1. tetragonal LaCuOSe [P4/nmm]: PET-OMAD-S (machine-learned potential) unit cell volume 140.4 Å³, number of formula units Z 2
2. orthorhombic Mo₂Au [Fmmm]: GGA-PBEsol unit cell volume 190.0 Å³, number of formula units Z 4
3. monoclinic La₃TiO₆ [Pm]: GGA-PBE unit cell volume (Z = 1) 154.3 Å³
4. rhombohedral Cd₅S₃Te₂ [R3m]: GGA-PBE unit cell volume (hexagonal axes) 896.2 Å³, number of formula units Z 3
5. cubic Na₂PtCl₆ [Fm3̄m]: PET-MAD-S 1.6 (machine-learned potential) unit cell volume (Z = 4) 876.5 Å³, volume per atom 24.35 Å³
6. orthorhombic TaTiCu₃Ga [Amm2]: r²SCAN unit cell volume 169.2 Å³, number of formula units Z 2
7. monoclinic RbHS [P2₁/m]: LDA unit cell volume 141.0 Å³, number of formula units Z 2
8. BiSbSe3 [R3m]: PBE+D3(BJ) unit cell volume (hexagonal axes, Z = 3) 408.2 Å³, volume per atom 27.21 Å³
9. triclinic Fe₃GeO₆ [P1]: r²SCAN+U unit cell volume (Z = 1) 101.1 Å³, volume per atom 10.11 Å³
10. tetragonal Hf₂ZrRu [P4/mmm]: r²SCAN unit cell volume 78.72 Å³, number of atoms in the cell 4, volume per atom 19.68 Å³
11. MgMnRhPt [F-43m]: LDA unit cell volume (16 atoms) 221.2 Å³
12. triclinic C₁₀H₆S₂ [P1̄]: r²SCAN+D3(BJ) unit cell volume (Z = 2) 399.6 Å³